DFT results

When Na2Pb3CeSe6 [C2/m] is calculated with r2SCAN+rVV10, the hole mass along an axis tilted 12° from [101] is 0.45 m₀, the hole mass along an axis tilted 12° from [10−1] is 1.0 m₀ and the hole mass along the b-axis is 1.5 m₀.